{"formula": "Al3AsSb2", "sg": "P63mc, #186", "xc": "PET-MAD-S 1.6 (machine-learned potential)", "unit cell volume (12 atoms) [Å³]": 327.6}
{"formula": "wurtzite mercury sulfide", "xc": "PET-MAD-S 1.6 (machine-learned potential)", "unit cell volume [Å³]": 104.6, "number of atoms in the cell": 4, "volume per atom [Å³]": 26.16}
{"formula": "SiSb", "sg": "P6/mmm, #191", "xc": "PET-MAD-S 1.6 (machine-learned potential)", "unit-cell volume (2 atoms) [Å³]": 45.48, "volume per atom [Å³]": 22.74}
{"formula": "ordered Hf0.5Zr0.5Se2", "sg": "P21/m, #11", "xc": "GGA-PBEsol", "volume of the unit cell (12 atoms) [Å³]": 319.5, "volume per atom [Å³]": 26.63}
{"formula": "Sr2TiRuO6 (strontium titanium ruthenium oxide)", "sg": "Fm-3m, #225", "xc": "r²SCAN", "conventional cell volume [Å³]": 480.2, "number of formula units Z": 4}
{"formula": "pyrochlore scandium disilicate", "xc": "rigid-ion Morse (force field)", "unit-cell volume [Å³]": 852.7, "number of formula units Z": 8, "volume per atom [Å³]": 9.690}
{"formula": "rock-salt silver(II) oxide", "xc": "r²SCAN", "unit-cell volume [Å³]": 98.16, "number of atoms in the cell": 8}
{"formula": "Ag2InGe (silver indium germanide)", "sg": "Pmma, #51", "xc": "r²SCAN", "conventional cell volume [Å³]": 1603, "number of atoms in the cell": 80}